[MACE-MPA-0 (machine-learned potential)] Ti4Ag3AuZn8 (I4/mmm): unit cell volume (32 atoms) = 518.0 Å³, volume per atom = 16.19 Å³
[DFT (PBEsol)] Ga3As2Sb (P3m1): conventional cell volume (6 atoms) = 147.8 Å³
[DFT (PBEsol)] Ti7C3N4 (I4mm): cell volume V = 267.4 Å³, number of formula units Z = 2
[r2SCAN meta-GGA] BaGe2 (barium digermanide) (Cmmm): unit cell volume (Z = 6) = 510.3 Å³, volume per atom = 28.35 Å³